DFT results

At the r²SCAN+rVV10 level, MgBe2Te3 (#9) shows a constant-volume heat capacity at 50 K of 43.8 J/(mol K), a constant-volume heat capacity at 100 K of 76.2 J/(mol K), a constant-volume heat capacity at 200 K of 114.6 J/(mol K), a constant-volume heat capacity at 298 K of 130.8 J/(mol K), a constant-volume heat capacity at 600 K of 144.6 J/(mol K) and a constant-volume heat capacity at 1000 K of 147.6 J/(mol K).
At the DFT-r2SCAN level, KGdPdO3 (#12) shows a constant-volume heat capacity at 50 K of 28.8 J/(mol K), a constant-volume heat capacity at 100 K of 68.4 J/(mol K), a constant-volume heat capacity at 200 K of 109.2 J/(mol K), a constant-volume heat capacity at 298 K of 126.6 J/(mol K), a constant-volume heat capacity at 600 K of 142.8 J/(mol K) and a constant-volume heat capacity at 1000 K of 147.0 J/(mol K).
According to DFT-r2SCAN, SmAsO4 (#141) has a constant-volume heat capacity at 50 K of 18.6 J/(mol K), a constant-volume heat capacity at 100 K of 51.0 J/(mol K), a constant-volume heat capacity at 200 K of 90.0 J/(mol K), a constant-volume heat capacity at 298 K of 111.0 J/(mol K), a constant-volume heat capacity at 600 K of 136.2 J/(mol K) and a constant-volume heat capacity at 1000 K of 144.0 J/(mol K).
According to r²SCAN+rVV10, PdH2S4O14 (#14) has a constant-volume heat capacity at 50 K of 67 J/(mol K), a constant-volume heat capacity at 100 K of 139 J/(mol K), a constant-volume heat capacity at 200 K of 239 J/(mol K), a constant-volume heat capacity at 298 K of 309 J/(mol K), a constant-volume heat capacity at 600 K of 422 J/(mol K) and a constant-volume heat capacity at 1000 K of 475 J/(mol K).
According to DFT-r2SCAN, Cu2TiSe3 (C2/m) has a constant-volume heat capacity at 50 K of 45.0 J/(mol K), a constant-volume heat capacity at 100 K of 97.2 J/(mol K), a constant-volume heat capacity at 200 K of 132.0 J/(mol K), a constant-volume heat capacity at 298 K of 141.0 J/(mol K), a constant-volume heat capacity at 600 K of 147.6 J/(mol K) and a constant-volume heat capacity at 1000 K of 148.8 J/(mol K).
According to DFT-r2SCAN, RbAuO2 (#63) has a constant-volume heat capacity at 50 K of 31.6 J/(mol K), a constant-volume heat capacity at 100 K of 50.8 J/(mol K), a constant-volume heat capacity at 200 K of 70.8 J/(mol K), a constant-volume heat capacity at 298 K of 82.4 J/(mol K), a constant-volume heat capacity at 600 K of 94.4 J/(mol K) and a constant-volume heat capacity at 1000 K of 97.6 J/(mol K).
At the r²SCAN+U level, LiFeP2O7 (P21) shows a constant-volume heat capacity at 50 K of 20 J/(mol K), a constant-volume heat capacity at 100 K of 63 J/(mol K), a constant-volume heat capacity at 200 K of 133 J/(mol K), a constant-volume heat capacity at 298 K of 176 J/(mol K), a constant-volume heat capacity at 600 K of 235 J/(mol K) and a constant-volume heat capacity at 1000 K of 258 J/(mol K).
According to DFT-r2SCAN, Ca2RhSbO6 (P21/c) has a constant-volume heat capacity at 50 K of 21 J/(mol K), a constant-volume heat capacity at 100 K of 74 J/(mol K), a constant-volume heat capacity at 200 K of 153 J/(mol K), a constant-volume heat capacity at 298 K of 193 J/(mol K), a constant-volume heat capacity at 600 K of 232 J/(mol K) and a constant-volume heat capacity at 1000 K of 243 J/(mol K).
At the DFT-r2SCAN level, half-Heusler MgPdSb shows a constant-volume heat capacity at 50 K of 24.6 J/(mol K), a constant-volume heat capacity at 100 K of 51.0 J/(mol K), a constant-volume heat capacity at 200 K of 67.2 J/(mol K), a constant-volume heat capacity at 298 K of 71.1 J/(mol K), a constant-volume heat capacity at 600 K of 73.8 J/(mol K) and a constant-volume heat capacity at 1000 K of 74.4 J/(mol K).
At the DFT-r2SCAN level, LaZn3As3 (Pnma) shows a constant-volume heat capacity at 50 K of 66.5 J/(mol K), a constant-volume heat capacity at 100 K of 125.3 J/(mol K), a constant-volume heat capacity at 200 K of 159.6 J/(mol K), a constant-volume heat capacity at 298 K of 167.3 J/(mol K), a constant-volume heat capacity at 600 K of 172.9 J/(mol K) and a constant-volume heat capacity at 1000 K of 173.6 J/(mol K).
According to r²SCAN+rVV10, Tl2GeO3 (#36) has a constant-volume heat capacity at 50 K of 51.6 J/(mol K), a constant-volume heat capacity at 100 K of 79.8 J/(mol K), a constant-volume heat capacity at 200 K of 108.6 J/(mol K), a constant-volume heat capacity at 298 K of 123.6 J/(mol K), a constant-volume heat capacity at 600 K of 141.0 J/(mol K) and a constant-volume heat capacity at 1000 K of 146.4 J/(mol K).
At the DFT-r2SCAN level, L12 Mn3Sb (Pm-3m) shows a constant-volume heat capacity at 50 K of 31.6 J/(mol K), a constant-volume heat capacity at 100 K of 69.2 J/(mol K), a constant-volume heat capacity at 200 K of 90.4 J/(mol K), a constant-volume heat capacity at 298 K of 95.2 J/(mol K), a constant-volume heat capacity at 600 K of 98.8 J/(mol K) and a constant-volume heat capacity at 1000 K of 99.2 J/(mol K).
At the DFT-r2SCAN level, Ti2Ru3As2 (#160) shows a constant-volume heat capacity at 50 K of 27.3 J/(mol K), a constant-volume heat capacity at 100 K of 91.7 J/(mol K), a constant-volume heat capacity at 200 K of 145.6 J/(mol K), a constant-volume heat capacity at 298 K of 160.3 J/(mol K), a constant-volume heat capacity at 600 K of 170.8 J/(mol K) and a constant-volume heat capacity at 1000 K of 173.6 J/(mol K).
At the r²SCAN+rVV10 level, Fe(H2PO2)3 (#148) shows a constant-volume heat capacity at 50 K of 35 J/(mol K), a constant-volume heat capacity at 100 K of 90 J/(mol K), a constant-volume heat capacity at 200 K of 157 J/(mol K), a constant-volume heat capacity at 298 K of 202 J/(mol K), a constant-volume heat capacity at 600 K of 290 J/(mol K) and a constant-volume heat capacity at 1000 K of 341 J/(mol K).
At the r²SCAN+U level, MnOF (#12) shows a constant-volume heat capacity at 50 K of 6.6 J/(mol K), a constant-volume heat capacity at 100 K of 23.4 J/(mol K), a constant-volume heat capacity at 200 K of 47.1 J/(mol K), a constant-volume heat capacity at 298 K of 58.5 J/(mol K), a constant-volume heat capacity at 600 K of 69.9 J/(mol K) and a constant-volume heat capacity at 1000 K of 72.9 J/(mol K).
According to r²SCAN+rVV10, RbSm2Ag3Se5 (#63) has a constant-volume heat capacity at 50 K of 136 J/(mol K), a constant-volume heat capacity at 100 K of 220 J/(mol K), a constant-volume heat capacity at 200 K of 258 J/(mol K), a constant-volume heat capacity at 298 K of 267 J/(mol K), a constant-volume heat capacity at 600 K of 273 J/(mol K) and a constant-volume heat capacity at 1000 K of 274 J/(mol K).